First-principles data

GFN1-xTB (tight binding) run on orthorhombic ordered PbS0.25Se0.5Te0.25 (space group Fmmm) finished: ΔE relative to the I-4m2 configuration = -13.18 meV per atom